Crystal & Symmetry & System & Method & Remark & Result \\
\hline
cubic FeGaMn2 & - & - & HSE & doubtful & lowest zone-centre optic mode frequency (negative when imaginary) 141.9 cm⁻¹ \\
stannite Ag2S4SnZn & - & (001) biaxial strain, ε = +1% & HSE & - & lowest zone-centre optic mode frequency (negative when imaginary) 50.24 cm⁻¹ \\
triclinic CH3N3O2Se & P-1, no. 2 & - & r²SCAN+D3(BJ) & - & lowest zone-centre optic mode frequency (negative when imaginary) 50.18 cm⁻¹ \\
trigonal NTi2 & P-3m1, no. 164 & +1.2% shear deformation between [11-20] and [1-100] & GFN1-xTB (tight binding) & - & lowest zone-centre optic mode frequency (negative when imaginary) 173.3 cm⁻¹ \\
orthorhombic Cu2GaSnSr & Imm2, no. 44 & constrained to the SrAg2GaSn lattice & PET-MAD-S 1.6 (machine-learned potential) & - & lowest zone-centre optic mode frequency (negative when imaginary) 22.55 cm⁻¹ \\
C16H6Cl2N4 & P21/c & at 2 GPa & r²SCAN+D3(BJ) & - & lowest zone-centre optic mode frequency (negative when imaginary) 23.97 cm⁻¹ \\
triclinic Ag2BiBr2I4Tl & P1, no. 1 & - & MACE-MPA-0+D3(BJ) (machine-learned potential) & - & lowest zone-centre optic mode frequency (negative when imaginary) 21.73 cm⁻¹ \\
monoclinic Br3CsPd & C2/m, no. 12 & (100) biaxial strain, ε = +4.5% & r²SCAN & - & lowest zone-centre optic mode frequency (negative when imaginary) 15.82 cm⁻¹; ⟨ε∞⟩ 3.346; long-wavelength index of refraction (isotropic average) 1.829 \\
rhombohedral BiBr6Fr & R-3, no. 148 & - & GGA-PBEsol & - & lowest zone-centre optic mode frequency (negative when imaginary) 18.64 cm⁻¹ \\
chalcopyrite BCuS2 & - & (100) biaxial strain, ε = +1.5% & GGA-PBEsol & - & lowest zone-centre optic mode frequency (negative when imaginary) 101.6 cm⁻¹; ⟨ε∞⟩ 8.674; long-wavelength index of refraction (isotropic average) 2.945 \\
TiCo2Pt & P4/mmm & -0.75% biaxial strain in the (001) plane & EAM (force field) & doubtful: it relaxed to a cell whose proportions differ from the given one's by over 8% & lowest zone-centre optic mode frequency (negative when imaginary) 139.9 cm⁻¹ \\
GaAlBN3 & Imm2 & - & PBEsol+D3(BJ)-ATM & - & lowest zone-centre optic mode frequency (negative when imaginary) 202.6 cm⁻¹; ⟨ε∞⟩ 5.165; long-wavelength index of refraction (isotropic average) 2.273 \\
Ni2AuCu3 & P4/mmm & - & EAM (force field) & doubtful: it relaxed to a cell whose proportions differ from the given one's by over 8% & lowest zone-centre optic mode frequency (negative when imaginary) 89.33 cm⁻¹ \\
Zr2AgAuZn2 & P-6m2 & - & HSE & - & lowest zone-centre optic mode frequency (negative when imaginary) 81.38 cm⁻¹ \\
tetragonal Co4GeMn3 & I4/mmm, no. 139 & +1.6% (100) biaxial strain, out-of-plane dimension fixed & r²SCAN & - & lowest zone-centre optic mode frequency (negative when imaginary) 166.6 cm⁻¹ \\
GaAl3P3Sb & Cm & at 2 GPa & r²SCAN & - & lowest zone-centre optic mode frequency (negative when imaginary) 63.45 cm⁻¹ \\
monoclinic Ca5S3SeTe & Cm, no. 8 & - & PET-MAD-S 1.6 (machine-learned potential) & - & lowest zone-centre optic mode frequency (negative when imaginary) 79.22 cm⁻¹ \\
Na2Li4PSb & Pmm2 & - & PET-MAD-S 1.6 (machine-learned potential) & - & lowest zone-centre optic mode frequency (negative when imaginary) 90.24 cm⁻¹ \\
orthorhombic Co4CrGa3 & Pmmm, no. 47 & - & MACE-MPA-0 (machine-learned potential) & - & lowest zone-centre optic mode frequency (negative when imaginary) 80.71 cm⁻¹ \\
monoclinic Hg2KPb2Rb3 & Pm, no. 6 & - & PET-OMAD-S (machine-learned potential) & - & lowest zone-centre optic mode frequency (negative when imaginary) 28.48 cm⁻¹ \\
trigonal LiRhSe2 & P-3m1, no. 164 & - & PET-OMat-S (machine-learned potential) & - & lowest zone-centre optic mode frequency (negative when imaginary) 171.6 cm⁻¹ \\
cubic CrO2 & Fm-3m, no. 225 & constrained to the WO2 lattice & GGA-PBEsol & - & lowest zone-centre optic mode frequency (negative when imaginary) 228.6 cm⁻¹ \\
CdHg6Se7 & R3m & - & Stillinger-Weber (force field) & - & lowest zone-centre optic mode frequency (negative when imaginary) 19.92 cm⁻¹ \\
3R-CCl2Lu2 & - & at p = 3 GPa & HSE06+D3(BJ) & - & lowest zone-centre optic mode frequency (negative when imaginary) 99.58 cm⁻¹ \\